When trigonal YScN2 in P3m1 is calculated with GGA-PBE, the hole conductivity effective mass (directional harmonic mean) is 0.451 m_e.

When orthorhombic CsMgNpSe2S in Cmcm is calculated with r²SCAN, the maximum magnetic moment on an individual atom is 3.71 Bohr magnetons and the saturation magnetization is 0.24 T.